First-principles data

compound	space group	method	C_v(50 K) [J/(mol K)]	C_v(100 K) [J/(mol K)]	C_v(200 K) [J/(mol K)]	C_v(298 K) [J/(mol K)]	C_v(600 K) [J/(mol K)]	C_v(1000 K) [J/(mol K)]	lab value
Au3O8C2	#14	DFT (r2SCAN)	53	107	174	214	277	303	-
VIn2MgO6	#1	r2SCAN+U	23	69	149	191	232	243	-
CsGaS2-mC16	C2/c	r2SCAN+rVV10	40.0	62.8	84.4	92.0	97.6	99.2	-
ScAg7F12	#148	DFT (r2SCAN)	180	318	426	462	488	496	-
MnSc2S4	Fd-3m	DFT (r2SCAN)	29.4	84.7	140.0	157.5	170.1	172.9	-
Mg4P6N12Te	#217	DFT (r2SCAN)	32	106	242	338	481	536	-
Ti2PdS6	#2	r2SCAN+rVV10	36.9	97.2	170.1	196.2	216.9	221.4	-
rocksalt yttrium monoarsenide (YAs)	-	DFT (r2SCAN)	14.0	33.8	45.0	47.6	49.2	49.6	-
H3O2	C2/c	r2SCAN+rVV10	12.0	25.0	41.0	53.5	77.5	94.5	-
Ti2Na2As2O	#139	DFT (r2SCAN)	37.1	97.3	142.8	157.5	170.1	172.9	-
Pd3K2Se4	#70	r2SCAN+rVV10	91.8	162.9	205.2	215.1	222.3	223.2	-
RuInCa2O6	#14	DFT (r2SCAN)	26	81	160	198	234	244	-
YAsSe	Pnma	DFT (r2SCAN)	23.1	51.9	67.8	71.7	74.1	74.4	-
C7H6FNO4	#15	r2SCAN+rVV10	44	86	142	190	304	382	-
Sr2NiTeO6	I4/m	r2SCAN+U	37	95	164	199	234	243	-
cadmium hexacyanoruthenate(II) (Cd2Ru(CN)6)	#162	DFT (r2SCAN)	60	128	218	264	315	342	-
K2NiF4-type Ca2SiO4	I4/mmm	DFT (r2SCAN)	7.7	39.9	95.9	126.7	159.6	168.7	Ca2SiO4 (γ, Pnma): heat capacity = 126.8 J/(mol K) (298.15 K, prepared from reagent-grade calcium carbonate and silica)
InY3O6	#36	DFT (r2SCAN)	30	84	163	201	235	244	-
NbCoCa2O6	#14	r2SCAN+U	18	69	148	190	231	242	-
barium chlorate (Ba(ClO3)2)	#43	DFT (r2SCAN)	61.2	101.7	136.8	162.0	199.8	214.2	-
Li5GaS4	P21/m	DFT (r2SCAN)	36	105	187	217	241	246	-
CuZrSiP	#129	DFT (r2SCAN)	14.0	45.6	78.4	89.2	96.8	98.8	-
La3AsO3	#12	DFT (r2SCAN)	46.9	95.2	140.0	156.1	169.4	172.9	-
lead zirconate titanate 50/50 (Pb2ZrTiO6)	#99	DFT (r2SCAN)	55	107	173	204	235	244	-